Computed values

HISS run on GeSiTa2Zr2 [Imma, orthorhombic] finished: unit cell volume = 437.1 Å³, number of formula units Z = 4, volume per atom = 18.21 Å³